| compound | space group | system | method | remark | result |
|---|---|---|---|---|---|
| Al3MgPd12 | P4/mmm, tetragonal | - | DFT-r2SCAN | - | mean Bader effective charge QB of Mg 1.62 e; mean Bader effective charge QB of Pd -0.57 e; mean Bader effective charge QB of Al 1.76 e |
| La2MgNiO6 | R-3, rhombohedral | N-for-O substitution (N_{O}), in the growth limit that most favours this defect | r2SCAN with HSE06 band edges | - | defect formation energy E^f for a mid-gap Fermi level 4.45 eV |
| HfNbTa3 | Cmcm, orthorhombic | - | DFT-r2SCAN | - | bulk modulus 171 GPa |
| BaMn2P2 | I4/mmm, tetragonal | - | vdW-DF2 | - | G_iso 29.5 GPa; orientation-averaged Young's modulus 73.8 GPa; isotropic Poisson's ratio 0.250; second-order elastic constant C11 110 GPa; second-order elastic constant C12 14.3 GPa; second-order elastic constant C13 28.4 GPa |
| SrGeS2 | Pmc21 | - | DFT-r2SCAN | - | shortest Ge–S bond length 2.28 Å; shortest Sr–S bond length 2.99 Å |
| B4Bi2O10Sr | P-1, triclinic | - | DFT-r2SCAN | - | shortest B–O bond length 1.34 Å; shortest Bi–O bond length 2.11 Å; shortest Sr–O bond length 2.53 Å |
| CaCrFeP2 | I-4m2, tetragonal | - | DFT-r2SCAN | - | bulk modulus 60 GPa |
| Ag2Si2O5 | Pbcn | - | DFT-r2SCAN | - | electron DOS effective mass 0.63 m0; electron effective density of states (Nc) at 300 K 1.3e+19 cm^-3; E_CB2 − E_CB1 0.22 eV; hole effective mass 3.8 m0; density of states effective mass of holes 5.2 m0; valence-band effective DOS at 300 K 3e+20 cm^-3 |
| FHOZn(101) slab | Pnma, orthorhombic | - | DFT-r2SCAN | - | surface energy σ 0.56 J/m² |
| Nb2VRh | P42/mmc | - | DFT-r2SCAN | - | density of states at the Fermi level 0.78 per eV per atom |
| CCaGeY2 | P4/mmm, tetragonal | - | DFT-r2SCAN | - | maximum ρλ over the transport axes 120 ×10⁻¹⁶ Ω m² |
| O9RaSi4 | P-6c2, hexagonal | - | DFT-r2SCAN | - | effective mass of electrons in the (001) plane 0.59 m0; electron effective mass me* along the c direction 0.38 m0 |
| amorphous Zr0.6Al0.4O1.8/GaN gate stack | - | - | DFT-r2SCAN | a learned potential made the glass | gate insulator density ρ_ins 4.509 g/cc; electronic dielectric constant of the gate insulator 3.832 |
| Au4LaPt2 | I4/mmm, tetragonal | - | DFT-r2SCAN | - | electron occupation of the 5d subshell per gold atom 9.6; mean energy of the filled gold 5d states measured from the Fermi level -4.78 eV |
| AlAs5Ga4 | I-4, tetragonal | - | DFT-PBEsol | - | mean atomic volume 23.0 A^3/atom |
| Ag2CoS4Sn | I-4, tetragonal | - | DFT-r2SCAN | - | calculated band-gap energy 1.00 eV |
| 3R-Se2W | - | conduction electrons | HSE06 + SOC | - | Seebeck coefficient at 900 K and a carrier concentration of 1e+18 cm⁻³ -684 μV/K; Seebeck coefficient at 900 K and a carrier concentration of 1e+19 cm⁻³ -488 μV/K; Seebeck coefficient at 900 K and a carrier concentration of 1e+20 cm⁻³ -298 μV/K; Seebeck coefficient at 900 K and a carrier concentration of 1e+21 cm⁻³ -152 μV/K |
| Ge3IrYb | I4mm, tetragonal | - | DFT-r2SCAN | - | maximum ρλ over the transport axes 23.1 ×10⁻¹⁶ Ω m² |
| BaPtTe | P-6m2, hexagonal | - | DFT-r2SCAN | - | mean atomic volume 29.2 A^3/atom |
| AgBaInTe3 | P2_1/m, monoclinic | - | r2SCAN+rVV10 | - | calculated Eg (direct) 0.66 eV; calculated band gap in the presence of spin-orbit coupling 0.55 eV |
| As3Ga5PSb(010) slab | Imm2, orthorhombic | film thickness 6.1 Å | HSE03 | - | calculated lowest direct band-gap energy E_dir 0.918 eV |
| SiSrY | I4/mmm, tetragonal | - | DFT-PBEsol | - | second-order elastic constant C33 95.11 GPa; second-order elastic constant C44 28.09 GPa; Poisson's ratio from the Hill-averaged bulk and shear moduli 0.209; longitudinal sound speed in the polycrystalline material 4.711 km/s; polycrystalline transverse sound velocity 2.857 km/s; elastic-constant Debye temperature TD 306.4 K |
| AlFe2 | C2/m, monoclinic | - | DFT-r2SCAN | - | density of states at the Fermi level 0.48 per eV per atom |
| Hf33.33O66.67 glass (at.%) | - | Re-for-Hf substitution (Re_{Hf}) | DFT-HSE06 | this method failed its lab check; a learned potential made the glass | site-to-site standard deviation of the ε(+3/+2) transition level relative to the valence band maximum 0.09 eV; site-to-site standard deviation of the ε(+2/+1) transition level relative to the valence band maximum 0.27 eV; site-to-site standard deviation of the ε(+1/0) transition level relative to the valence band maximum 0.22 eV; site-to-site standard deviation of the ε(0/-1) transition level relative to the valence band maximum 0.43 eV |
| La2CuMnO6 | C2/m | - | r2SCAN+U | - | elastic constant C44 35.2 GPa; elastic constant C55 76.9 GPa; elastic constant C66 21.2 GPa; elastic constant C15 -37.9 GPa; elastic constant C25 -11.4 GPa; elastic constant C35 -23.5 GPa |
| CuFe2Rh5 | I4/mmm, tetragonal | - | r2SCAN + SOC | - | orbital moment of Cu for c-axis magnetisation 0.008 Bohr magnetons |
| Mg2TaN3 | C2/m | - | DFT-r2SCAN | - | E above hull 0.0 meV per atom; cohesive energy Ec 5.61 eV per atom; calculated density 7.23 g/cc; formation enthalpy with spin-orbit coupling -1.321 eV per atom |
| In0.9375Ga0.0625As0.9375Sb0.0625/In0.75Al0.25As0.5Sb0.5 heterojunction, pseudomorphic on InAs(001) | - | - | HSE06 + SOC | - | conduction band lineup (second layer measured from the first layer) 0.625 eV; valence band lineup (first layer measured from the second layer) -0.267 eV; calculated band gap of the first layer 0.202 eV; calculated band gap of the second layer 0.560 eV |
| β-Ga2O3 (001) covered by SrGe | - | - | r2SCAN with HSE06 band edges | this method failed its lab check | n-SBH 0.10 eV; p-SBH 4.09 eV |
| vertical GeH/antimonene heterostructure of monolayers | - | - | r2SCAN+rVV10 with HSE06 band edges | - | conduction band lineup (top layer measured from the bottom layer) 0.240 eV |
| AlMn2Pd2Zn | P4/mmm, tetragonal | - | DFT-r2SCAN | - | magnetization M 1.41 μ_B/atom |
| Bi2In4S9 (100) [P2_1/m] grown on Si (110) [Fd-3m] | - | - | r2SCAN+rVV10 | - | interfacial work of separation 0.956 J/m²; shortest interatomic distance across the interface 2.19 Å; interfacial dipole -0.0839 eV |